formula, space group, functional, result
TeBr, "C2/m, no. 12", "r²SCAN+rVV10, harmonic, at constant volume", harmonic phonon specific heat C_ph at 298 K using the r2SCAN functional 48.8 J/(mol K)
Hf3SiO8, P-43m, DFT (r2SCAN), isochoric heat capacity C_V at T = 50 K 29 J/(mol K); isochoric heat capacity C_V at T = 100 K 77 J/(mol K); isochoric heat capacity C_V at T = 200 K 160 J/(mol K); isochoric heat capacity C_V at T = 298 K 210 J/(mol K); isochoric heat capacity C_V at T = 600 K 270 J/(mol K); isochoric heat capacity C_V at T = 1000 K 288 J/(mol K)
Al2GaSb3, "P3m1, no. 156", PET-OMAD-S (machine-learned potential), frequency of the lowest Γ-point optical mode (negative values denote imaginary frequencies) 43.06 cm^-1; orientation-averaged linear thermal expansion coefficient α_L(300 K) 4.142 ppm/°C; α_⊥c(300 K) 4.212 ppm/°C; linear thermal expansion coefficient parallel to the c axis at 300 K 4.002 ppm/°C; Grüneisen parameter at 300 K 0.452; constant-pressure heat capacity (Cp) at 300 K 138.96 J/(mol K)
HfTiGe, I4/mmm, DFT (r2SCAN), E above hull 7 meV atom⁻¹; energy of cohesion 5.72 eV atom⁻¹; total density of states (TDOS) at E_F 0.52 per eV per atom; bare electronic specific heat coefficient γ 3.66 mJ/(mol K²); ρ 9.33 g/cc; spin-orbit-corrected formation energy per atom -0.745 eV atom⁻¹